{"compound": "cubic In5Mg3Pt4", "space_group": "P-43m, no. 215", "method": "HSE06", "lowest zone-centre optic mode frequency (negative when imaginary) [1/cm]": 77.78}
{"compound": "monoclinic BiLa4TeSe2", "space_group": "P2/m, no. 10", "method": "r²SCAN+rVV10", "plasma frequency [eV]": 2.90, "root-mean-square Fermi velocity [×10⁵ m/s]": 4.75, "ρ0 × λ [×10⁻¹⁶ Ω m²]": 29.0, "lowest free-carrier plasma energy [eV]": 2.61, "ħω_p (max) [eV]": 3.13, "ρ0λ along the best axis [×10⁻¹⁶ Ω m²]": 25.2}
{"compound": "AgBTe2", "space_group": "I-42d", "method": "HSE06", "density ρ [g/cm³]": 6.433, "average nearest-neighbor distance [Å]": 2.415, "unit-cell edge length a [Å]": 6.100, "c lattice constant [Å]": 10.38, "average nearest-neighbor distance around Te (CN = 2) [Å]": 2.292}
{"compound": "hexagonal Ir7La2", "space_group": "P6_3/mmc, no. 194", "method": "r²SCAN", "minimum Ir–Ir interatomic distance [Å]": 2.61, "nearest-neighbour bond length d(La–Ir) [Å]": 3.10}
{"compound": "theta-Al2O3", "space_group": "C2/m, no. 12", "system": "Ga_Al-H_i associate", "method": "HSE06", "remark": "shallow levels aren't counted", "highest stable q [e]": 1, "lowest charge at which the defect is stable [e]": -1}
{"compound": "monoclinic Zn2Ca3Ge2", "space_group": "C2/m, no. 12", "method": "r²SCAN", "N(EF) [per eV per atom]": 0.36}
{"compound": "orthorhombic PtIrWNb", "space_group": "Pmmm, no. 47", "method": "r²SCAN", "ρλ figure of merit along the worst transport axis [×10⁻¹⁶ Ω m²]": 9.85}
{"compound": "tetragonal BiSnHg2Ra4", "space_group": "P4/mmm, no. 123", "method": "isotropic Eliashberg theory in r²SCAN", "isotropic Eliashberg Tc (r2SCAN) [K]": 0.2}
{"compound": "Zr3Pd4Sb4", "space_group": "I-42m", "method": "r²SCAN", "elastic tensor component C11 [GPa]": 160, "elastic tensor component C12 [GPa]": 87.8, "elastic tensor component C13 [GPa]": 85.9, "elastic tensor component C33 [GPa]": 160, "elastic tensor component C44 [GPa]": 51.2, "elastic tensor component C66 [GPa]": 57.2}
{"compound": "trigonal Pd2AsTe3", "space_group": "P-3m1, no. 164", "method": "HSE06", "formation energy [eV/atom]": -0.32}
{"compound": "orthorhombic VRb2Cl6", "space_group": "Immm, no. 71", "method": "r²SCAN+U+rVV10", "Curie point [K]": 1.9, "magnetic transition temperature (MFA) [K]": 2.6, "Curie–Weiss temperature [K]": 2.6, "magnon energy bandwidth [meV]": 3.3, "spin-wave stiffness coefficient [meV Å²]": 8.6, "A_exch [pJ/m]": 0.02}
{"compound": "monoclinic Mn5CoO12", "space_group": "C2/m, no. 12", "system": "T/K = 300", "method": "r²SCAN+U+rVV10", "median heat-carrier MFP [nm]": 86, "median vg (heat carriers) [km/s]": 5.2, "median τph (heat carriers) [ps]": 16}
{"compound": "monoclinic BAl2N3", "space_group": "Cc, no. 9", "system": "under biaxial strain of +2% in the (100) plane", "method": "r²SCAN", "ε(0)": 9.9}
{"compound": "MgSb2O4", "space_group": "P42/mbc", "system": "Ni on Mg's site", "method": "r²SCAN with HSE06 band edges", "full width at half maximum of the emission band at 300 K for electron capture at charge +1 [eV]": 0.64}
{"compound": "HfO2(001) (Pbca) covered by tetragonal ZrH2(112)", "method": "r²SCAN+rVV10", "minimum interfacial distance [Å]": 2.13, "interface dipole potential [eV]": -1.04}
{"compound": "tetragonal In7Pd2Sc", "space_group": "I4/mmm, no. 139", "system": "(100) face, 6.8 Å thick", "method": "LDA", "D(E) averaged from about 0.2 eV below to about 0.2 eV above EF [states/eV per atom]": 0.651}
{"compound": "trigonal VMo2WTe8", "space_group": "P3m1, no. 156", "method": "PBEsol+DMFT", "maximum PM-phase persistent d-shell moment [μ_B]": 0.768, "instantaneous d-shell moment (maximum over sites) [μ_B]": 2.008}
{"compound": "Sc2Cd2C", "space_group": "R-3m", "method": "r²SCAN", "volume [Å³/atom]": 19.0}
{"compound": "Fr2NaGaCl3F3", "space_group": "Fmm2", "method": "N12", "remark": "doubtful", "directional harmonic mean hole mass ⟨1/mh*⟩⁻¹ [mₑ]": 1.368}
{"compound": "monoclinic VMo3Se7Te", "space_group": "Cm, no. 8", "system": "nanosheet, 2 layers thick", "method": "r²SCAN+D3(BJ)", "cleavage energy Ecl [J/m^2]": 0.50}
{"compound": "AgCrO2F2", "space_group": "P21/m", "method": "r²SCAN+U", "net magnetic moment μ [μB per atom]": 0.00}
{"compound": "RbTl2Br3", "space_group": "Immm", "method": "r²SCAN shifted to the HSE06 gap + SOC", "n (E ∥ a, λ = 589 nm)": 2.11, "real part of the refractive index for E ∥ b at 589 nm": 2.15, "refractive index n in the crystallographic c direction at λ = 589 nm": 2.10}
{"compound": "trigonal ZrY2N3", "space_group": "P-3m1, no. 164", "method": "PBEsol", "remark": "without LO-TO splitting", "highest optical phonon frequency at Γ [1/cm]": 507}
{"compound": "trigonal W2HfS8", "space_group": "P-3m1, no. 164", "method": "HSE06+D3(BJ)", "electron band mass [mₑ]": 0.68}